Calculations on Bi4GeS7 in Cm with r2SCAN+rVV10 yield an electron DOS effective mass of 0.35 m_e, a Nc at 300 K of 5.2e+18 cm^-3, a gap to the next-higher conduction band of 0.12 eV, an effective mass of holes of 0.93 m_e, a hole DOS effective mass of 1.6 m_e and a 300 K effective density of valence-band states NV of 5.1e+19 cm^-3.

Calculations on Cu3MnSe2S2 in Cmm2 with r2SCAN yield an electron DOS effective mass of 6.6 m_e, a Nc at 300 K of 4.3e+20 cm^-3, a separation between the lowest conduction band and the next one of the same spin of 0.00 eV, an effective mass of holes of 0.78 m_e, a hole DOS effective mass of 1.3 m_e and a 300 K effective density of valence-band states NV of 3.9e+19 cm^-3.

With r2SCAN, we obtain for Cs3RhH6 in Fm-3m an electron DOS effective mass of 1.1 m_e, a Nc at 300 K of 3e+19 cm^-3, a gap to the next-higher conduction band of 0.00 eV, an effective mass of holes of 45 m_e, a hole DOS effective mass of 41 m_e and a 300 K effective density of valence-band states NV of 6.7e+21 cm^-3.

With r2SCAN, we obtain for KCa(CO3)F in P-6m2 an electron DOS effective mass of 0.62 m_e, a Nc at 300 K of 1.2e+19 cm^-3, a gap to the next-higher conduction band of 1.53 eV, an effective mass of holes of 1.6 m_e, a hole DOS effective mass of 4.4 m_e and a 300 K effective density of valence-band states NV of 2.3e+20 cm^-3.

With r2SCAN+rVV10, we obtain for RbK2GaI4 in P2/m an electron DOS effective mass of 0.98 m_e, a Nc at 300 K of 2.4e+19 cm^-3, a gap to the next-higher conduction band of 0.63 eV, an effective mass of holes of 3.4 m_e, a hole DOS effective mass of 7.8 m_e and a 300 K effective density of valence-band states NV of 5.4e+20 cm^-3.

Calculations on K2CaV2O7 in P-1 with r2SCAN yield an electron DOS effective mass of 14 m_e, a Nc at 300 K of 1.4e+21 cm^-3, a gap to the next-higher conduction band of 0.00 eV, an effective mass of holes of 8.9 m_e, a hole DOS effective mass of 8.9 m_e and a 300 K effective density of valence-band states NV of 6.7e+20 cm^-3.

Calculations on BaZn(CO3)2 in R-3 with r2SCAN yield an electron DOS effective mass of 0.84 m_e, a Nc at 300 K of 1.9e+19 cm^-3, a gap to the next-higher conduction band of 0.71 eV, an effective mass of holes of 9.2 m_e, a hole DOS effective mass of 21 m_e and a 300 K effective density of valence-band states NV of 2.5e+21 cm^-3.

With r2SCAN+rVV10, we obtain for Li2UI6 in P-31m an electron DOS effective mass of 12 m_e, a Nc at 300 K of 1e+21 cm^-3, a separation between the lowest conduction band and the next one of the same spin of 0.00 eV, an effective mass of holes of 13 m_e, a hole DOS effective mass of 11 m_e and a 300 K effective density of valence-band states NV of 8.6e+20 cm^-3.

With r2SCAN+rVV10, we obtain for C12H32Se2Si4 in P-1 an electron DOS effective mass of 1.5 m_e, a Nc at 300 K of 4.5e+19 cm^-3, a gap to the next-higher conduction band of 0.32 eV, an effective mass of holes of 6.9 m_e, a hole DOS effective mass of 9.6 m_e and a 300 K effective density of valence-band states NV of 7.4e+20 cm^-3.

With r2SCAN+rVV10, we obtain for In2Te3 in P6_1 an electron DOS effective mass of 1.7 m_e, a Nc at 300 K of 5.7e+19 cm^-3, a gap to the next-higher conduction band of 0.00 eV, an effective mass of holes of 1.2 m_e, a hole DOS effective mass of 1.0 m_e and a 300 K effective density of valence-band states NV of 2.5e+19 cm^-3. As measured, In2Te3 (α, F-43m) has a hole mass of 1.23 m_e (334 K, Hall effect).

Calculations on Ba2TeF2 in I4/mmm with r2SCAN+rVV10 yield an electron DOS effective mass of 0.72 m_e, a Nc at 300 K of 1.5e+19 cm^-3, a gap to the next-higher conduction band of 0.32 eV, an effective mass of holes of 0.87 m_e, a hole DOS effective mass of 11 m_e and a 300 K effective density of valence-band states NV of 8.6e+20 cm^-3.

Calculations on K2Ta3Cl9 in C2/m with r2SCAN+rVV10 yield an electron DOS effective mass of 3.1 m_e, a Nc at 300 K of 1.3e+20 cm^-3, a gap to the next-higher conduction band of 0.00 eV, an effective mass of holes of 7.1 m_e, a hole DOS effective mass of 5.8 m_e and a 300 K effective density of valence-band states NV of 3.5e+20 cm^-3.

Calculations on Ag2Zn(CO3)2 in R-3 with r2SCAN yield an electron DOS effective mass of 0.68 m_e, a Nc at 300 K of 1.4e+19 cm^-3, a gap to the next-higher conduction band of 2.03 eV, an effective mass of holes of 6.1 m_e, a hole DOS effective mass of 11 m_e and a 300 K effective density of valence-band states NV of 9.7e+20 cm^-3.

Calculations on C16H11ClO2 in P-1 with r2SCAN+rVV10 yield an electron DOS effective mass of 4.4 m_e, a Nc at 300 K of 2.3e+20 cm^-3, a gap to the next-higher conduction band of 0.27 eV, an effective mass of holes of 4.5 m_e, a hole DOS effective mass of 7.3 m_e and a 300 K effective density of valence-band states NV of 4.9e+20 cm^-3.

With r2SCAN+rVV10, we obtain for UIClF in R3m an electron DOS effective mass of 1.9 m_e, a Nc at 300 K of 6.5e+19 cm^-3, a separation between the lowest conduction band and the next one of the same spin of 0.09 eV, a hole DOS effective mass of 33 m_e, a 300 K effective density of valence-band states NV of 4.7e+21 cm^-3 and a valence-band separation Ev1 − Ev2 within the VBM spin channel of 0.00 eV.

With r2SCAN+rVV10, we obtain for C13H14O2 in P2_1 an electron DOS effective mass of 11 m_e, a Nc at 300 K of 9.7e+20 cm^-3, a gap to the next-higher conduction band of 0.00 eV, an effective mass of holes of 3.8 m_e, a hole DOS effective mass of 6.7 m_e and a 300 K effective density of valence-band states NV of 4.4e+20 cm^-3.

Calculations on Ba6As2PN in P21/c with r2SCAN+rVV10 yield an electron DOS effective mass of 0.31 m_e, a Nc at 300 K of 4.4e+18 cm^-3, a gap to the next-higher conduction band of 0.45 eV, an effective mass of holes of 1.2 m_e, a hole DOS effective mass of 1.5 m_e and a 300 K effective density of valence-band states NV of 4.8e+19 cm^-3.

With r2SCAN+rVV10, we obtain for K2IBr in Pmmn an electron DOS effective mass of 0.36 m_e, a Nc at 300 K of 5.5e+18 cm^-3, a gap to the next-higher conduction band of 0.90 eV, an effective mass of holes of 2.0 m_e, a hole DOS effective mass of 2.8 m_e and a 300 K effective density of valence-band states NV of 1.2e+20 cm^-3.

Calculations on Rb2U3MoO12 in C2/m with r2SCAN+U yield an electron DOS effective mass of 4.5 m_e, a Nc at 300 K of 2.4e+20 cm^-3, a separation between the lowest conduction band and the next one of the same spin of 0.06 eV, a separation between Ec↑ and Ec↓ of 0.11 eV, an effective mass of holes of 2.0 m_e and a hole DOS effective mass of 1.2 m_e.

Calculations on KSb2 in C2/m with r2SCAN+rVV10 yield an electron DOS effective mass of 0.29 m_e, a Nc at 300 K of 4e+18 cm^-3, a gap to the next-higher conduction band of 0.72 eV, an effective mass of holes of 0.55 m_e, a hole DOS effective mass of 2.6 m_e and a 300 K effective density of valence-band states NV of 1e+20 cm^-3.

With r2SCAN, we obtain for CsCeF5 in Immm an electron DOS effective mass of 50 m_e, a Nc at 300 K of 8.8e+21 cm^-3, a gap to the next-higher conduction band of 0.16 eV, an effective mass of holes of 2.3 m_e, a hole DOS effective mass of 6.4 m_e and a 300 K effective density of valence-band states NV of 4e+20 cm^-3.

Calculations on AgCr(SO4)2 in C2/m with r2SCAN+U yield an electron DOS effective mass of 16 m_e, a Nc at 300 K of 1.6e+21 cm^-3, a separation between the lowest conduction band and the next one of the same spin of 0.04 eV, an effective mass of holes of 8.5 m_e, a hole DOS effective mass of 15 m_e and a 300 K effective density of valence-band states NV of 1.4e+21 cm^-3.

With r2SCAN+U, we obtain for LiFeGeO4 in Imma an electron DOS effective mass of 4.3 m_e, a Nc at 300 K of 2.2e+20 cm^-3, a separation between the lowest conduction band and the next one of the same spin of 0.28 eV, an effective mass of holes of 2.4 m_e, a hole DOS effective mass of 6.2 m_e and a 300 K effective density of valence-band states NV of 3.9e+20 cm^-3.

Calculations on Cs4AgAuBr2 in I4/mmm with r2SCAN+rVV10 yield an electron DOS effective mass of 1.5 m_e, a Nc at 300 K of 4.4e+19 cm^-3, a gap to the next-higher conduction band of 0.00 eV, an effective mass of holes of 0.66 m_e, a hole DOS effective mass of 1.1 m_e and a 300 K effective density of valence-band states NV of 2.9e+19 cm^-3.

Calculations on RbLiPuCl5 in C2/c with r2SCAN+rVV10 yield an electron DOS effective mass of 11 m_e, a Nc at 300 K of 9.5e+20 cm^-3, a separation between the lowest conduction band and the next one of the same spin of 0.00 eV, a separation between Ec↑ and Ec↓ of 1.62 eV, a hole DOS effective mass of 18 m_e and a 300 K effective density of valence-band states NV of 1.9e+21 cm^-3.

Calculations on CsRbInCl3 in C2/m with r2SCAN+rVV10 yield an electron DOS effective mass of 1.8 m_e, a Nc at 300 K of 5.9e+19 cm^-3, a gap to the next-higher conduction band of 0.97 eV, an effective mass of holes of 2.6 m_e, a hole DOS effective mass of 3.8 m_e and a 300 K effective density of valence-band states NV of 1.9e+20 cm^-3.

With r2SCAN+rVV10, we obtain for Cu2HgI2Cl2 in P2 an electron DOS effective mass of 0.31 m_e, a Nc at 300 K of 4.2e+18 cm^-3, a gap to the next-higher conduction band of 2.52 eV, an effective mass of holes of 2.5 m_e, a hole DOS effective mass of 4.3 m_e and a 300 K effective density of valence-band states NV of 2.2e+20 cm^-3.

Calculations on HeAs2O3 in Fd-3m with r2SCAN+rVV10 yield an electron DOS effective mass of 1.9 m_e, a Nc at 300 K of 6.5e+19 cm^-3, a gap to the next-higher conduction band of 0.00 eV, an effective mass of holes of 8.5 m_e, a hole DOS effective mass of 18 m_e and a 300 K effective density of valence-band states NV of 1.9e+21 cm^-3.

With r2SCAN, we obtain for BaSrMgF6 in P-31c an electron DOS effective mass of 0.55 m_e, a Nc at 300 K of 1e+19 cm^-3, a gap to the next-higher conduction band of 1.30 eV, an effective mass of holes of 11 m_e, a hole DOS effective mass of 7.6 m_e and a 300 K effective density of valence-band states NV of 5.2e+20 cm^-3.

With r2SCAN+rVV10, we obtain for CaBiS2Cl in C2/m an electron DOS effective mass of 0.65 m_e, a Nc at 300 K of 1.3e+19 cm^-3, a gap to the next-higher conduction band of 0.69 eV, an effective mass of holes of 2.0 m_e, a hole DOS effective mass of 2.3 m_e and a 300 K effective density of valence-band states NV of 8.8e+19 cm^-3.

Calculations on C14H12Cl2N2O2Os in C2/c with r2SCAN+rVV10 yield an electron DOS effective mass of 6.6 m_e, a Nc at 300 K of 4.3e+20 cm^-3, a gap to the next-higher conduction band of 0.03 eV, a hole DOS effective mass of 22 m_e, a 300 K effective density of valence-band states NV of 2.6e+21 cm^-3 and an energy offset between the first and second valence bands of 0.00 eV.

Calculations on Ti3SIBr6 in P3m1 with r2SCAN+U+rVV10 yield an electron DOS effective mass of 2.1 m_e, a Nc at 300 K of 7.7e+19 cm^-3, a separation between the lowest conduction band and the next one of the same spin of 0.23 eV, a separation between Ec↑ and Ec↓ of 0.70 eV, an effective mass of holes of 4.5 m_e and a hole DOS effective mass of 5.0 m_e.